Simulation summary

Formula, Symmetry, Case, Theory, Remark, Result
pyrite-type magnesium ditelluride(100), -, -, DFT-r2SCAN, -, valence band maximum below the vacuum level 5.28 eV
Fr2Ga2Sb2O7, P-3m1, -, r²SCAN shifted to the HSE06 gap, -, static refractive index n(0) 1.80; electronic part of the relative permittivity (ε_el) 3.25; index of refraction at 589 nm 1.84; optical anisotropy Δn in the long-wavelength limit 0.050; refractive-index anisotropy at 589 nm 0.061; Abbe number 28
hexagonal SmCdGa, P-62m, negative charge carriers (e⁻), DFT-HSE06, -, Seebeck coefficient at 600 K and a carrier concentration of 1e+18 cm⁻³ -23 μV/K; Seebeck coefficient at 600 K and a carrier concentration of 1e+19 cm⁻³ -23 μV/K; Seebeck coefficient at 600 K and a carrier concentration of 1e+20 cm⁻³ -23 μV/K; Seebeck coefficient at 600 K and a carrier concentration of 1e+21 cm⁻³ -26 μV/K
monoclinic PrEuTiO4, Cc, -, r²SCAN+U, -, volume 13.9 Å³ per atom
monoclinic Mg3PtGa, P21/c, -, DFT-r2SCAN, -, platinum 5d occupation number per atom 9.5; E_F-referenced center of mass of the occupied Pt 5d partial DOS -3.56 eV; gallium 4s occupation number per atom 1.5; E_F-referenced center of mass of the occupied Ga 4s partial DOS -6.23 eV; gallium 4p occupation number per atom 3.1; E_F-referenced center of mass of the occupied Ga 4p partial DOS -2.66 eV
monoclinic C6H4ClCu2N5, Cc, -, r²SCAN+rVV10, -, C44 6.7 GPa; C55 21.4 GPa; C66 12.0 GPa; C15 -14.0 GPa; C25 0.7 GPa; C35 -13.6 GPa
rhombohedral HgNi2TeO6, R3, -, DFT-HSE06, -, calculated smallest direct gap 2.39 eV; calculated band gap including spin-orbit coupling 2.14 eV
Ca6Au3Zn, P21/m, -, DFT-r2SCAN, -, mean atoms-in-molecules (AIM) basin volume for Ca 17.6 Å^3; mean atoms-in-molecules (AIM) basin volume for Au 48.5 Å^3; mean atoms-in-molecules (AIM) basin volume for Zn 40.1 Å^3
monoclinic Cs2Na3TlI6, C2/m, -, r²SCAN+rVV10, -, mean atoms-in-molecules (AIM) basin volume for Cs 39.7 Å^3; mean atoms-in-molecules (AIM) basin volume for Na 10.7 Å^3; mean atoms-in-molecules (AIM) basin volume for Tl 36.1 Å^3; mean atoms-in-molecules (AIM) basin volume for I 57.3 Å^3
trigonal Ti3AuCN, P-3m1, -, DFT-r2SCAN, "metallic, and in good metals electrons carry most of the heat", K/G 1.99; longitudinal wave speed c_L 6.40 km/s; transverse speed of sound 3.51 km/s; mean acoustic wave velocity 3.92 km/s; Debye temp. 504 K; amorphous limit of the lattice thermal conductivity 1.4 W/(m K)
trirutile lithium hexafluorogermanate, -, As at the Ge position, r²SCAN with HSE06 band edges, further charges may be stable, photoluminescence linewidth at 300 K for recombination of a valence-band hole with the defect in charge state -1 0.91 eV
orthorhombic Mn2RhIr, Cmmm, -, DFT-r2SCAN, -, largest local moment 3.54 μ_B; net magnetization 0.00 T; magnitude of the spin polarization at the Fermi level 0.00 %; energy by which FM order is favored over the best competing order -73 meV per magnetic atom
orthorhombic Ca2HfO4, Pbam, T/K = 300, DFT-r2SCAN, -, phonon thermal conductivity 9.2 W/(m K); κ_L (isotopically pure) 9.3 W/(m K); lattice thermal conductivity at a grain size of 100 nm 6.2 W/(m K); lattice heat diffusivity 3.6 mm²/s; volumetric heat capacity at constant volume 2.53 MJ/(m³ K); specific-heat-weighted anharmonic phonon linewidth in percent of frequency 1.9
tetragonal Zn4Se2STe, I-42m, -, MACE-MPA-0+D3(BJ) (machine-learned potential), -, bulk modulus K 63 GPa
GdLu2Al5O12, I-42d, -, "PBEsol, at the ground state's structure", -, estimated energy of the trivalent cerium 5d state below the bottom of the conduction band 0.70 eV
monoclinic In2Se (indium(I) selenide), C2/m, lattice fixed to that of In2Te, DFT-HSE06, -, calculated band gap E_g 0.00 eV